Simulation summary

compound & space group & method & CBM effective mass [m₀] \\
\hline
Rb2LiAlBi2 & Ibam & HSE06 + spin-orbit coupling & 0.09 \\